First-principles data

Compound & Space group & Case & Theory & Magnetization M [Bohr magnetons per atom] \\
\hline
orthorhombic Ce1 Cu1 Hf2 N4 & Cmcm, No. 63 & +0.8% isotropic strain within the (001) plane & r2SCAN & 0.1 \\
monoclinic Ir5 Sc2 Ta3 & P21/m, No. 11 & - & r2SCAN & 0.0 \\
tetragonal Cr1 Fe1 Rh6 & P4/mmm, No. 123 & - & r2SCAN & 0.3 \\
monoclinic Nb1 O8 Sb3 & Pc, No. 7 & - & r²SCAN+rVV10 & 0.0 \\
tetragonal Cu2 Hg1 S4 Si1 & I-42m, No. 121 & - & r2SCAN & 0.0 \\
tetragonal Li1 Se4 Zn3 & I-42m, No. 121 & - & r²SCAN+rVV10 & 0.0 \\
CaPbScTaO6 & R3 & - & r2SCAN & 0.0 \\
tetragonal Fe4 Ir1 & I4/m, No. 87 & - & HISS & 2.6 \\